Compound, Space group, Theory, Result
intermetallic CaPdPt₂, "R-3m, rhombohedral", r²SCAN, stiffness matrix element C11 250 GPa; stiffness matrix element C12 112 GPa; stiffness matrix element C13 94.5 GPa; stiffness matrix element C33 249 GPa; stiffness matrix element C44 47.6 GPa; stiffness matrix element C14 9.0 GPa
intermetallic ZrIrSn, "P-62c, hexagonal", r²SCAN, stiffness matrix element C11 286 GPa; stiffness matrix element C12 135 GPa; stiffness matrix element C13 118 GPa; stiffness matrix element C33 223 GPa; stiffness matrix element C44 86.8 GPa